compound  space group  theory  remark  magnetic moment [μB per formula unit]
monoclinic H7IrPtZr  C2/m  r2SCAN  -  0.00
monoclinic CdCu2SSiTe3  Cm  r2SCAN  -  0.00
tetragonal CoMoTa  I4mm  PBEsol  another spin order may be lower  1.37
rock-salt CaO  Fm-3m  HSE06  -  0.00
TlSe-type GaInSe2  -  PBE  -  0.00
Na3Si5B36O12(BO3)  Cm  r2SCAN+rVV10  -  0.00
tetragonal AlMnPd6  P4/mmm  OFR2  -  4.24
hexagonal CaHgSn  P6_3/mmc  r2SCAN+rVV10  -  0.00
Cd31MnSe32  P-1  r2SCAN  the magnetic order is undecided  5.00
trigonal IrO6PdRh  P-31c  r2SCAN  -  2.00
tetragonal Ga2Mo3O12  I-42d  r2SCAN+U  -  0.00
monoclinic C2Cl4N2  P2_1/c  r2SCAN+rVV10  -  0.00
tetragonal K3O12RbTa4  P4/mmm  r2SCAN  -  0.00
tetragonal CoFe3Ni4  I4/mmm  r2SCAN  -  13.18
trigonal AgScSe2  P3m1  r2SCANh  -  0.00
monoclinic F6Sr2V  P2_1/c  r2SCAN+U  -  3.00